DFT results

Formula & Symmetry & Case & Functional & Average volume per atom [A^3/atom] \\
\hline
InGa$_{3}$SbAs$_{3}$ & Amm2 & - & HSE06 hybrid DFT & 25.7 \\
Ba4Zr3O10 & I4/mmm & - & r2SCAN+rVV10 & 15.6 \\
Ba3O2S & P-3m1 & - & r2SCAN meta-GGA & 24.7 \\
Ba$_{5}$In$_{2}$Bi & I4/mcm & - & r2SCAN meta-GGA & 44.6 \\
TiV$_{3}$ & P4/nmm & no spin & r2SCAN meta-GGA & 14.2 \\
CrMnFe2 & F-43m & - & r2SCAN meta-GGA & 12.4 \\
La$_{2}$Ir$_{4}$GaSi$_{3}$ & P$\bar{4}$m2 & - & DFT-LDA & 17.3 \\
TaRuCo & P6$_{3}$/mmc & at 9 GPa & HSE06 hybrid DFT & 13.1 \\